Simulation summary

compound  symmetry  theory  lowest zone-centre optical mode frequency [cm^-1]  highest Γ-point phonon frequency without LO–TO splitting [cm^-1]  in-phase vibration frequency of Ca and its periodic replicas [cm^-1]
Ca3Y6Cu5Si5  P-6m2  DFT (PBEsol)  29  353  78